Ba2AuGe3 (space group P-6m2) by r2SCAN => ε<sub>2</sub> at 0.5 eV excluding the intraband (Drude) term 23, ε<sub>2</sub> at 0.75 eV excluding the intraband (Drude) term 15, ε<sub>2</sub> at 1 eV excluding the intraband (Drude) term 14, ε<sub>2</sub> at 1.25 eV excluding the intraband (Drude) term 14, ε<sub>2</sub> at 1.5 eV excluding the intraband (Drude) term 16, ε<sub>2</sub> at 2 eV excluding the intraband (Drude) term 13
BaSrPI (space group R3m) by r2SCAN+rVV10 => density-of-states mass of conduction electrons 1.1 m_0, effective conduction band density of states (300 K) 3e+19 cm^-3, energy difference between the first and second conduction bands 1.74 eV, hole effective mass 4.5 m_0, m<sub>h</sub>* (DOS) 15 m_0, effective valence band density of states (300 K) 1.5e+21 cm^-3
triclinic CsSbO(OH)<sub>4</sub> (space group P-1, No. 2) by r2SCAN shifted to the HSE06 gap => long-wavelength refractive index 1.63, optical permittivity ε<sub>opt</sub> 2.65, real part of the complex refractive index at 589 nm 1.64, birefringence in the long-wavelength limit 0.021, Δn at 589 nm 0.021, Abbe number 58
trigonal La<sub>2</sub>CF<sub>2</sub> (space group P-3m1, No. 164) by HSE06 => calculated min. direct gap 1.598 eV
tetragonal La<sub>2</sub>Zr<sub>2</sub>O<sub>5</sub>Se<sub>2</sub> (space group I4/mmm, No. 139), P = 6 GPa by r2SCAN => frequency of the lowest Γ-point optical mode (negative values denote imaginary frequencies) 49.76 cm-1
Ta-terminated ε-Fe2N-structured Ta<sub>2</sub>N(10−11)/Sn(100) interface by r2SCAN+rVV10 => interfacial cleavage energy 3.20 J m⁻², W<sub>adh</sub> (upper limit 2 × metal surface energy) 1.19 J m⁻², equilibrium wetting angle θ<sub>eq</sub> 0 deg, vertical distance across the interface 1.67 Å
tetragonal Y<sub>2</sub>Pt<sub>4</sub>AlSi<sub>3</sub> (yttrium platinum aluminum silicide) (space group P-4m2, No. 115) by r2SCAN => bare conduction-electron plasma energy E<sub>p</sub> 4.79 eV, unscreened plasma energy (minimum over polarisation directions) 3.58 eV, energy of the lowest-lying plasmon 18.07 eV, localised surface plasmon Q factor (−ε<sub>1</sub>/ε<sub>2</sub>) for 633 nm light 0.43, solar absorptance of an opaque sample 42 %, luminous transmittance T<sub>lum</sub> for a 10 nm thin film 44 %
monoclinic PbTi<sub>3</sub>O<sub>7</sub>(001) covered by monoclinic Ag<sub>2</sub>SiS<sub>3</sub>(10-1) by r2SCAN+rVV10 => work of separation (WoS) 0.44 J m⁻², smallest cross-interface atomic separation 2.38 Å, interface dipole barrier -0.47 eV
monoclinic Cs<sub>4</sub>Bi<sub>2</sub>CuCl<sub>12</sub> (cesium bismuth copper chloride) (space group C2/m, No. 12) by r2SCAN+U+rVV10 => volume 30.4 A^3/atom
Ti4RhCo3 (space group P4/mmm) by PBEsol+DMFT => largest long-lived d-shell local moment in the paramagnetic state 0.524 Bohr magnetons, largest instantaneous d-electron local moment 1.626 Bohr magnetons, quasiparticle mass renormalisation 1.595
orthorhombic CaAl<sub>2</sub>Si<sub>2</sub>O<sub>7</sub>(OH)<sub>2</sub>·H<sub>2</sub>O (space group Cmcm, No. 63) by HSE06 => calculated minimum vertical gap between the valence and conduction bands 7.18 eV, calculated band gap in the presence of spin-orbit coupling 7.18 eV
monoclinic Hg<sub>2</sub>Ge<sub>2</sub>AsP<sub>3</sub> (space group C2, No. 5), C<sub>As</sub> defect, optimal growth conditions for forming the defect by r2SCAN with HSE06 band edges => formation energy with the Fermi level at midgap 2.73 eV
tetragonal Ti-In compound Ti<sub>3</sub>In (space group I4/mmm, No. 139), uniaxially strained by +2% along [001] by MACE-MPA-0 (machine-learned potential) => volume 18.2 A^3/atom
monoclinic BiMgF<sub>5</sub> (bismuth magnesium fluoride) (space group C2/c, No. 15) by HSE06 => calculated band gap E<sub>g</sub> 6.46 eV
orthorhombic Ti<sub>2</sub>C (titanium carbide) (space group Pnma, No. 62) by r2SCAN => rigidity modulus 93.6 GPa, elastic modulus 237 GPa, Poisson coefficient 0.26, calculated density 4.50 g/cm³, modulus of hydrostatic compression 167 GPa, Ranganathan–Ostoja-Starzewski anisotropy index 0.32
CaSO4 (space group Pmn21) by HSE06 => calculated minimum vertical gap between the valence and conduction bands 8.33 eV, calculated band gap in the presence of spin-orbit coupling 7.90 eV
rhombohedral SrNiCl<sub>6</sub> (strontium nickel chloride) (space group R-3m, No. 166) by HSE06 (remark: doubtful: it relaxed to a cell whose proportions differ from the given one's by over 8%) => frequency of the lowest Γ-point optical mode (negative values denote imaginary frequencies) -27.45 cm-1
Cs2P3 (space group Fmmm) by r2SCAN + spin-orbit coupling (remark: The undoped crystal's own electrons and holes change the coefficient by 10 μV/K or more up to 10¹⁸ per cm³ at 900 K, and the second set's often at heavier doping and lower temperature too. Those values hang on the gap, and on giving electrons and holes the same relaxation time. r2SCAN usually makes a gap too narrow. HSE06 gives these bands a gap of 1.37 eV) => σ<sub>a</sub>/τ (undoped, 600 K) 8.7e-05 ×10¹⁸ per Ω m s, σ<sub>a</sub>/τ (undoped, 900 K) 0.0058 ×10¹⁸ per Ω m s, intrinsic b-axis conductivity per unit relaxation time (σ<sub>b</sub>/τ) at T = 600 K 0.00021 ×10¹⁸ per Ω m s, intrinsic b-axis conductivity per unit relaxation time (σ<sub>b</sub>/τ) at T = 900 K 0.012 ×10¹⁸ per Ω m s, σ<sub>cc</sub>/τ at zero doping and T = 600 K 0.00025 ×10¹⁸ per Ω m s, σ<sub>cc</sub>/τ at zero doping and T = 900 K 0.013 ×10¹⁸ per Ω m s
NiAs-type BaO (space group P63/mmc) by r2SCAN => calculated density 6.20 g/cm³, energy relative to the most stable decomposition products 15 meV atom⁻¹, cohesive energy per atom 5.18 eV/atom [observed: BaO (Fm-3m): density 5.992 g/cm³, cohesive energy 5.12 eV per atom (atomization enthalpy at 298 K, from measured heats, thermochemical cycle)]
YMg3Pd4GeSb3 (space group P-43m) by r2SCAN+rVV10 => color coordinate difference a* − b* 34
hexagonal Cr-W-Pt compound CrWPt<sub>6</sub> (space group P-6m2, No. 187) by MACE-MPA-0 (machine-learned potential) (remark: without LO-TO splitting) => maximum zone-center phonon frequency (no LO-TO splitting) 180 cm-1
monoclinic RhPt<sub>4</sub>B<sub>3</sub> (rhodium platinum boride) (space group Cc, No. 9) by r2SCAN => Rh 4d electron count per atom (filled states) 8.3, Rh 4d-band center vs. E<sub>F</sub> (occupied states) -2.57 eV, Pt 5d electron count per atom (filled states) 8.8, Pt 5d-band center vs. E<sub>F</sub> (occupied states) -3.81 eV, B 2p electron count per atom (filled states) 2.4, B 2p-band center vs. E<sub>F</sub> (occupied states) -5.09 eV
tetragonal Hf<sub>2</sub>Pd<sub>2</sub>AlSb (hafnium palladium aluminum antimonide) (space group I-42d, No. 122), H<sub>i</sub> defect, optimal growth conditions for forming the defect by r2SCAN with HSE06 band edges (remark: further charges may be stable) => formation energy with the Fermi level at midgap 1.03 eV
rhombohedral CaZn(CO<sub>3</sub>)<sub>2</sub> (space group R-3, No. 148), V<sub>Zn</sub> defect by r2SCAN with HSE06 band edges (remark: further charges may be stable) => no-phonon line energy for electron trapping by the defect in charge state -1 4.05 eV, relaxation energy for electron capture in charge state -1 1.35 eV, average phonon energy for electron capture in charge state -1 95 meV, classical barrier for nonradiative electron capture in the -1 charge state 1.35 eV, PL peak position for radiative electron capture by the -1 charge state 2.70 eV, free-to-bound emission linewidth at room temperature (electron capture in charge state -1) 0.87 eV